Simulation summary

Q: What does r²SCAN give for Ba6IrPt2Au [No. 146]?
A: The plasma frequency is 2.05 eV, the RMS Fermi velocity is 3.46 ×10⁵ m/s, the ρλ is 43.0 ×10⁻¹⁶ Ω m², the lowest plasma frequency ωp is 1.87 eV, the maximum Drude plasma frequency is 2.37 eV and the ρλ along the most favorable axis is 33.2 ×10⁻¹⁶ Ω m².

Q: What does r²SCAN give for HfZn2 [No. 189]?
A: The density of electronic states at εF is 0.17 per eV per atom.

Q: What does r²SCAN give for ordered ZrIn0.5Al0.5 [No. 123]?
A: The formation energy from the elements is -0.5 eV atom⁻¹.

Task: estimate the r2SCAN with spin–orbit coupling result for conduction-band electrons in trigonal TbH3 (remark: The undoped crystal's own electrons and holes change the coefficient by 10 μV/K or more up to 10¹⁹ per cm³ at 300 K, up to 10¹⁹ at 600 K and up to 10²⁰ at 900 K, and the second set's often at heavier doping and lower temperature too. Those values, of which some even have their sign reversed, hang on the gap, and on giving electrons and holes the same relaxation time. r2SCAN can close a real gap. In the DFT code and without spin-orbit coupling, HSE06 gives these bands a gap of 0.27 eV).
Answer: thermopower at room temperature for a doping level of 1e+18 cm⁻³ -2 μV/K, thermopower at room temperature for a doping level of 1e+19 cm⁻³ -111 μV/K and thermopower at room temperature for a doping level of 1e+20 cm⁻³ -61 μV/K